Simulation summary

LiUBr5 (space group C2/c) by r2SCAN+U shifted to the HSE06 gap => photon energy at which the direct absorption coefficient reaches 1 μm⁻¹ 3.54 eV, calculated absorption threshold measured from the band-gap energy 0.48 eV, photon energy at which the direct absorption coefficient reaches 10 μm⁻¹ 4.16 eV, direct optical absorption coefficient α at λ = 589 nm 0.00 per μm, ideal solar cell efficiency for a 0.5 μm thick absorber with direct absorption only 1.5 %